| compound | space group | case | theory | remark | result |
|---|---|---|---|---|---|
| orthorhombic Hf-Rh-Pt compound Hf2RhPt5 | No. 55 | - | r2SCAN meta-GGA | - | ε2^inter(3 eV) 30; ε2^inter(5 eV) 11 |
| Tb2Fe3Si5 | P4/mnc | - | r2SCAN meta-GGA | - | average partial charge on terbium by Bader partitioning 1.48 e; average partial charge on iron by Bader partitioning -0.39 e; average partial charge on silicon by Bader partitioning -0.36 e |
| rhombohedral VNi3SeS3 | No. 160 | - | r2SCAN meta-GGA | - | net magnetization 0.37 Bohr magnetons per atom |
| monoclinic V-Al compound VAl | No. 11 | - | r2SCAN meta-GGA | The state that began with all its spins parallel has lost its moments, and lies 128 meV per spin above this order in r2SCAN, which is far less than parallel spins do in the model. So its spins don't follow the model, and none of these values can be relied on | mean V spin magnetic moment including the spin polarization it induces 1.92 μB |
| hexagonal indium monotelluride (InTe) | No. 187 | - | r²SCAN+rVV10 | - | F_vib(50 K) 18 meV atom⁻¹; F_vib(100 K) 9 meV atom⁻¹; F_vib(200 K) -22 meV atom⁻¹; F_vib(298 K) -65 meV atom⁻¹; F_vib(600 K) -241 meV atom⁻¹; F_vib(1000 K) -534 meV atom⁻¹ |
| tetragonal Ca-Y compound Ca3Y5 | No. 123 | - | r2SCAN meta-GGA | - | ε2^inter(3 eV) 5.5; ε2^inter(5 eV) 3.2 |
| trigonal Bi4GeTe7 | No. 164 | p-type carriers | r²SCAN with spin–orbit coupling | The undoped crystal's own electrons and holes change the coefficient by 10 μV/K or more up to 10¹⁹ per cm³ at 300 K, up to 10²⁰ at 600 K and up to 10²⁰ at 900 K, and the second set's often at heavier doping and lower temperature too. Those values hang on the gap, and on giving electrons and holes the same relaxation time. r2SCAN can close a real gap. HSE06 gives these bands a gap of 0.01 eV | Seebeck coefficient α for a doping density of 1e+19/cm³ at 600 K 87 μV/K; Seebeck coefficient α for a doping density of 1e+20/cm³ at 600 K 166 μV/K |
| monoclinic cerium manganese oxide (Ce4Mn4O11) | No. 6 | - | r²SCAN+U | the magnetic order is undecided | largest local moment 4.01 μB; magnetisation μ0M 0.19 T; FM stabilisation energy against the most favourable competing order -22 meV per magnetic atom |